Calculated properties

1. tetragonal PaSiO<sub>4</sub> [I4<sub>1</sub>/amd]: DFT-r2SCAN per-atom electron population of the occupied Pa(6d) states 1.4, centroid of the occupied Pa 6d PDOS (E<sub>VBM</sub> = 0) -7.01 eV, per-atom electron population of the occupied Pa(5f) states 1.7, centroid of the occupied Pa 5f PDOS (E<sub>VBM</sub> = 0) -2.32 eV, per-atom electron population of the occupied Si(3p) states 0.8, centroid of the occupied Si 3p PDOS (E<sub>VBM</sub> = 0) -7.77 eV